Computed values

r2SCAN gives B2 LiTl a Tl 6s contribution to N(EF) in states per eV per Tl atom of 0.080 and a Tl 6p contribution to N(EF) in states per eV per Tl atom of 0.54.

r2SCAN with HSE06 band edges gives the crystalline NbZr–amorphous zirconia interface (remark: a learned potential made the glass; doubtful) a φBp of 4.276 eV.

HSE06 predicts that monoclinic InTeF (space group P21/m, monoclinic) has a computed monolayer band gap of 2.29 eV.

r2SCAN predicts that the (110) surface of In2SbP (space group I-42d) has a surface formation energy of 0.55 J/m^2.

r2SCAN predicts that tetragonal SrScZn2 (space group P4/mmm, tetragonal) has an interband contribution to ε2 at 0.5 eV of 26, an interband contribution to ε2 at 0.75 eV of 30, an interband contribution to ε2 at 1 eV of 31, an interband contribution to ε2 at 1.25 eV of 25, an interband contribution to ε2 at 1.5 eV of 18 and an interband contribution to ε2 at 2 eV of 15.

r2SCAN+rVV10 shifted to the HSE06 gap predicts that triclinic C16H15NO8 (space group P-1, triclinic) has a long-wavelength refractive index of 1.79, an optical dielectric constant of 3.20, a refractive index at 589 nm of 1.84, a birefringence in the long-wavelength limit of 0.262, a double refraction for 589 nm light of 0.295 and an Abbe value of 19.

SG4 gives hexagonal CsY2TlS4 (space group P-6m2, hexagonal) (remark: without LO-TO splitting) a maximum zone-center phonon frequency (no LO-TO splitting) of 305 cm⁻¹.

r2SCAN gives rhombohedral SrBi2ScO6 (space group R3, rhombohedral) a compression modulus of 111 GPa.

r2SCAN+U predicts that orthorhombic Cu2NiO3 (space group Pmmn, orthorhombic) (at 600 K) has a third-order anharmonic force in classically sampled thermal configurations as a percent of the harmonic force of 28, a percentage of the inverse lifetime of heat-carrying phonons due to four-phonon collisions of 12 and a Wigner coherence term as a percentage of total κL of 6.

r2SCAN predicts that tetragonal Y5Cu2Sn (space group I4/mcm, tetragonal) has a number of electrons per f.u. not assigned to any atom of 0.24.

r2SCAN+U predicts that rhombohedral LiLa2FeO6 (space group R-3, rhombohedral) (at 300 K) has a median free path ℓ of the phonons that carry heat of 4.2 nm, a median vg of heat-carrying phonons of 2.4 km/s and a median τph (heat carriers) of 2.2 ps.

r2SCAN gives the P–vacancy complex (P_Si–V_Hf) in zircon-type hafnium silicate (remark: the host may rearrange around P_Si–v_Hf(+2); the host may rearrange around P_Si–v_Hf(+1); P_Si–v_Hf can rearrange into a lower defect) a (+/2+) double donor level above the valence band of 0.01 eV.

r2SCAN+U gives monoclinic CuMgCoO3 (space group P21/c, monoclinic) (remark: the magnetic order is undecided) a net spin moment of 0.33 μB/atom.

r2SCAN gives cubic HfAuGa (space group F-43m, cubic) a B/G ratio of 2.36, a longitudinal sound velocity vL of 4.18 km/s, a transverse elastic wave velocity vt of 2.17 km/s, a Debye velocity of 2.43 km/s, a characteristic Debye temperature Θ of 266 K and a minimal lattice thermal conductivity (k_min) of 0.64 W m⁻¹ K⁻¹.

r2SCAN+rVV10 gives the HoHg(110)/CsHgF3(110) interface (remark: this method failed a lab check: work of separation) an interfacial work of separation of 3.55 J/m^2.

HSE06 predicts that the (11-2) surface of CaCr(PO4)2 (space group C2/m) (ending in O over O, from the bulk band edges) has a VBM depth below vacuum of 8.91 eV.